* ScSi(111)/Cu(100), lattice match 2: r²SCAN+rVV10 work of separation 2.64 J m-2, minimum atom–atom distance between film and substrate 2.25 angstrom, Φ(ScSi) − Φ(Cu) -0.508 eV
* AlGeP (space group P3m1): HSE06 high-frequency relative permittivity 9.45, index of refraction 3.07, refractive index anisotropy (Δn) 0.061, sub-gap reflectivity R 0.259, electronic polarisability 11.3 Å³ per formula unit
* RhBiS2 (space group R-3m), neutral Rh-on-Bi antisite (Rh(Bi)), 28-atom cell, from the pure elements: LDA (remark: doubtful: it includes the strain energy of another functional's geometry) defect formation enthalpy ΔH_f 0.62 eV
* Mn3FeCoPd2Ni (space group C2/m): PBEsol+DMFT largest screened d-shell local moment in the paramagnetic phase 3.766 μB, largest instantaneous d-shell moment m_inst 3.877 μB